Simulation summary

According to r2SCAN meta-GGA, AgCuPS4 (I-4) has a vibrational contribution to the free energy at 50 K of 41 meV/atom, a vibrational contribution to the free energy at 100 K of 37 meV/atom, a vibrational contribution to the free energy at 200 K of 18 meV/atom, a vibrational contribution to the free energy at 298 K of -10 meV/atom, a vibrational contribution to the free energy at 600 K of -137 meV/atom and a vibrational contribution to the free energy at 1000 K of -364 meV/atom.